{"formula": "Al5NAs2P2", "sg": "R3m", "xc": "hybrid DFT (HSE06)", "unit cell volume (hexagonal axes, 30 atoms) [Å³]": 577.4, "volume per atom [Å³]": 19.25}
{"formula": "Fe-Co compound Fe₁₃Co₃", "sg": "P4/mmm", "xc": "DFT (r2SCAN)", "unit cell volume [Å³]": 184.0, "number of atoms in the cell": 16}